Calculated properties

Formula, Symmetry, Method, Result
Ru5GeSi4, P4/mmm, r2SCAN meta-GGA, formation energy relative to the convex hull 25 meV per atom; cohesion energy 5.96 eV per atom; density of states at the Fermi energy 0.14 per eV per atom; bare Sommerfeld coefficient 3.3 mJ/(mol K²); density 9.09 g/cm^3
MoNi3Pt2, C2/m, r2SCAN meta-GGA, formation energy relative to the convex hull 85 meV per atom; cohesion energy 5.27 eV per atom; density of states at the Fermi energy 0.90 per eV per atom; bare Sommerfeld coefficient 12.78 mJ/(mol K²); density 14.21 g/cm^3; E_form (SOC) -0.105 eV per atom
Li4CrHf3S8, R-3m, r2SCAN meta-GGA, formation energy relative to the convex hull 51 meV per atom; cohesion energy 4.87 eV per atom; density of states at the Fermi energy 0.36 per eV per atom; bare Sommerfeld coefficient 13.4 mJ/(mol K²); density 5.23 g/cm^3; E_form (SOC) -1.589 eV per atom
BaSnSb2S6, C2/c, "PET-MAD, harmonic, at constant volume, on a structure that the potential relaxed and DFT didn't", harmonic vibrational heat capacity at T = 298 K using a machine-learning force field (MLFF) 231 J/(mol K)
Ba2Ni5Ge4, C2/m, r2SCAN meta-GGA, formation energy relative to the convex hull 2 meV per atom; cohesion energy 4.37 eV per atom; density of states at the Fermi energy 0.60 per eV per atom; bare Sommerfeld coefficient 15.5 mJ/(mol K²); density 6.78 g/cm^3
Tl4CdI6, P4/mnc, r2SCAN+rVV10, heat capacity at 50 K and constant volume 216 J/(mol K); heat capacity at 100 K and constant volume 256 J/(mol K); heat capacity at 200 K and constant volume 270 J/(mol K); heat capacity at 298 K and constant volume 272 J/(mol K); heat capacity at 600 K and constant volume 274 J/(mol K); heat capacity at 1000 K and constant volume 274 J/(mol K)
TiTaPdPt, P4mm, r2SCAN meta-GGA, formation energy relative to the convex hull 102 meV per atom; cohesion energy 6.21 eV per atom; density of states at the Fermi energy 0.51 per eV per atom; bare Sommerfeld coefficient 4.80 mJ/(mol K²); density 13.68 g/cm^3; E_form (SOC) -0.598 eV per atom
delta-Ni2Al3, P-3m1, PBEsol+DMFT, Sommerfeld coefficient γ 3.485 mJ/(mol K²)